formula, symmetry, functional, colour CIELAB (L*), colour CIELAB (a*), colour CIELAB (b*), colour CIELAB (C*)
Ag2Sc2C, R-3m, r2SCAN, 76, -2, 9, 10